DFT results

Calculations on tetragonal Na$_{2}$MgSiSe$_{4}$ (space group #121) with GGA-PBEsol yield a lowest zone-center optical phonon frequency (negative if imaginary) of 84.03 cm^-1.